Simulation summary

Within GGA-PBEsol, AsB3N2 (space group I-4m2, no. 119) (+2.25% uniaxial strain along [110]) is found to have a minimum optical phonon frequency ω_min at the Γ point (imaginary modes negative) of 254.2 cm⁻¹, a Tr(κ_L)/3 at room temperature of 91.51 W/m·K and a directionally averaged lattice thermal conductivity at room temperature without isotope scattering of 95.07 W/m·K.
Within HSE06+D3(BJ), MgTl2Se4 (space group R-3m) is found to have a minimum optical phonon frequency ω_min at the Γ point (imaginary modes negative) of 21.83 cm⁻¹.
HfN4TiZr2 (space group Pmmm, no. 47) was studied in GGA-PBEsol, where its minimum optical phonon frequency ω_min at the Γ point (imaginary modes negative) equals 118.2 cm⁻¹.
Within rVV10, GeO3Sn (space group R-3, no. 148) is found to have a minimum optical phonon frequency ω_min at the Γ point (imaginary modes negative) of 110.2 cm⁻¹.
AgMo2Rh (space group Pmmm, no. 47) (on the lattice of Mo2RhNi) was studied in r²SCAN, where its minimum optical phonon frequency ω_min at the Γ point (imaginary modes negative) equals 126.3 cm⁻¹.
Within GGA-PBEsol, C4HfNb3 (space group Cmmm, no. 65) is found to have a minimum optical phonon frequency ω_min at the Γ point (imaginary modes negative) of 114.4 cm⁻¹, an electron-phonon coupling constant λ of 0.670 and an electron mean free path at room temperature of 4.677 nm.
Ba3HfO9TiZr (space group P3m1, no. 156) (+1% biaxial strain in the (0001) plane) was studied in HSE, where its minimum optical phonon frequency ω_min at the Γ point (imaginary modes negative) equals 83.47 cm⁻¹.
AgHf3 (space group P4/mmm, no. 123) was studied in DFT-LDA, where its minimum optical phonon frequency ω_min at the Γ point (imaginary modes negative) equals 89.38 cm⁻¹.
Ag2BeGeTe4 (space group I-42m, no. 121) was studied in GGA-PBEsol, where its minimum optical phonon frequency ω_min at the Γ point (imaginary modes negative) equals 37.12 cm⁻¹.
Within DFT-LDA, B2AsN (space group P-4m2) (+0.5% biaxial strain in the (001) plane) is found to have a minimum optical phonon frequency ω_min at the Γ point (imaginary modes negative) of 312.3 cm⁻¹.
AlBiGaSb (space group Cc, no. 9) (+3% shear strain between [001] and [010]) was studied in PET-OMat-S (machine-learned potential), where its minimum optical phonon frequency ω_min at the Γ point (imaginary modes negative) equals 42.55 cm⁻¹.
AgB2LiSe4 (space group I-4, no. 82) was studied in GGA-PBEsol, where its minimum optical phonon frequency ω_min at the Γ point (imaginary modes negative) equals 54.18 cm⁻¹, its average high-frequency dielectric constant equals 7.830, its n_avg (long-wavelength limit, mean over directions) equals 2.798 and its refractive index difference n_e − n_o equals -0.069.
Within r²SCAN, AlMn3Zn2 (space group Cmmm, no. 65) is found to have a minimum optical phonon frequency ω_min at the Γ point (imaginary modes negative) of 145.1 cm⁻¹.
Within PET-OMat-S (machine-learned potential), AlNiRuTi (space group F-43m, no. 216) (on the lattice of TiFeNiAl) is found to have a minimum optical phonon frequency ω_min at the Γ point (imaginary modes negative) of 218.0 cm⁻¹.
Within r²SCAN, BeZn4SeTe4 (space group Imm2) (+1.5% biaxial strain in the (100) plane, other dimensions held) is found to have a minimum optical phonon frequency ω_min at the Γ point (imaginary modes negative) of 46.22 cm⁻¹, an average high-frequency dielectric constant of 7.419 and a n_avg (long-wavelength limit, mean over directions) of 2.724.
Within PET-MAD-S 1.6 (machine-learned potential), AlAs7Ga3In3 (space group R3m, no. 160) is found to have a minimum optical phonon frequency ω_min at the Γ point (imaginary modes negative) of 28.49 cm⁻¹, a Tr(κ_L)/3 at room temperature of 15.70 W/m·K, a phonon thermal conductivity perpendicular to the c-axis at room temperature of 17.57 W/m·K, a c-axis component of the lattice thermal conductivity tensor at room temperature of 11.97 W/m·K and a directionally averaged lattice thermal conductivity at room temperature without isotope scattering of 15.80 W/m·K.